Simulation summary

- Yb4Sb2O (I4/mmm, tetragonal), U: 5, valence: 2: r²SCAN+U, with Yb²⁺ and U = 5 eV r2SCAN+U energy of the highest occupied 4f state -0.9 eV